First-principles data

r2SCAN gives InGa2Al3N6 (space group P3m1) a formation energy of -1.03 eV per atom.
r2SCAN predicts that V2AlSb3 (space group P-4m2) has a reflectance (450 nm) of 51 %, a reflectance (550 nm) of 51 %, a reflectance (633 nm) of 52 % and a reflectance (650 nm) of 52 %.